## ordered Zr0.5Ti0.5Pd7 (P4/mmm, tetragonal)
DFT-r2SCAN results
D(EF): 0.86 per eV per atom

## Pa2U2Se7 (Imm2)
DFT-r2SCAN results
D(EF): 0.23 per eV per atom